Computed values

AgFeRh<sub>4</sub>AlGa in I-4m2 by PBEsol (remark: another spin order may be lower) -> total magnetic moment per formula unit 4.47 μB
Tl<sub>4</sub>Y<sub>3</sub>PaTe<sub>8</sub> in R-3m by r2SCAN+rVV10 -> total magnetic moment per formula unit 0.00 μB